Calculations on Eu on In's site in amorphous In2O3 with DFT-HSE06 (remark: this method failed its lab check; a learned potential made the glass; the carrier often lies away from the defect) yield a standard deviation of the thermodynamic transition level ε(+1/0) with respect to the VBM, over sites of 0.24 eV.

Calculations on a disordered solid solution of C0.931Si0.069 [Fd-3m, #227] with DFT-HSE06 yield a calculated Eg of 4.1 eV.

With Stillinger-Weber (force field), we obtain for ordered Cd0.8Hg0.2Te [R3m, #160] ([11-20], [0001] shear strain component = +3%) a lowest zone-center optical phonon frequency (negative if imaginary) of 26.53 cm⁻¹.

Calculations on TlRa2Cu2CmO7 [Pmm2, #25] with DFT-HSE06 yield a calculated Eg of 2.1 eV.

With r2SCAN shifted to the HSE06 gap, we obtain for Fr2TlAlH6 [Fm-3m, #225] a n∞ of 2.28, a high-frequency relative permittivity of 5.21, a refractive index at 589 nm of 2.55, a direct absorption onset at α = 1 μm⁻¹ of 2.74 eV, a calculated absorption edge offset above Eg of 1.00 eV and a direct absorption onset at α = 10 μm⁻¹ of 2.82 eV.

Calculations on GdBiTe3 [R3m, #160] with DFT-HSE06 yield a calculated Eg of 1.4 eV.

Calculations on the (001) surface of CaLaBiFeO6 [Pc, #7] (terminated by half a layer of O, with BiFe beneath) with DFT-r2SCAN yield an E_vac − EF of 3.9 eV.

Calculations on Zn3Ti2N4 [Pmc2_1, #26] with DFT-r2SCAN yield a volume per atom of 12 Å³/atom.

Calculations on Rb2Te5 [C2/m, #12] (temp. 300 K) with r2SCAN+rVV10 yield a frequency at 50% cumulative lattice thermal conductivity for 100 nm grains of 31 cm⁻¹ and a frequency at 90% cumulative lattice thermal conductivity for 100 nm grains of 92 cm⁻¹.

With DFT-r2SCAN, we obtain for Cu3MnSe4 [P-43m, #215] a Cu 3d projected DOS at the Fermi level (states/eV per Cu atom) of 0.31, a Mn 3d projected DOS at the Fermi level (states/eV per Mn atom) of 0.73 and a Se 4p projected DOS at the Fermi level (states/eV per Se atom) of 0.54.

Calculations on La4As3 [I-43d, #220] with r2SCAN+rVV10 yield a bare conduction-electron plasma energy Ep of 2.19 eV, an αs (opaque sample) of 57 %, a VLT (10 nm film) of 53 % and a mean imaginary part of the interband dielectric function from 800 to 2500 nm of 19.

Experimentally, LaSi (Pnma) has a formation enthalpy of -130 kJ/mol (298 K). Calculations on FeB-type LaSi with MACE-MPA-0 (a learned potential that was trained on PBE), at its own relaxed structure and not DFT's yield a formation energy from the elements of -0.8 eV per atom.

With DFT-r2SCAN, we obtain for LaNi5Si2 [Immm] a L* value of 79, a colour parameter a* of 3, a yellowness (b*) of 7 and a C* (CIELAB color) of 8.

With r2SCAN+rVV10, we obtain for Sc2Te3 [R-3, #148] a principal EFG component Vzz at the Te site of -5.34 ×10²¹ V/m² and an EFG asymmetry parameter η at the Te site of 0.79.

Calculations on Ti2Rh5Au [Pbam] with DFT-r2SCAN yield a principal EFG component Vzz at the Ti site of -0.15 ×10²¹ V/m², an EFG asymmetry parameter η at the Ti site of 0.19, a magnitude of CQ(Ti) of 0.906 MHz and a max. NQR freq. (Ti) of 0.193 MHz.

With r2SCAN with HSE06 band edges, we obtain for the Ni3Si/Si(100) contact, with Sb segregation (remark: this method failed its lab check) an electron barrier height of 0.34 eV and a hole barrier height of 0.78 eV.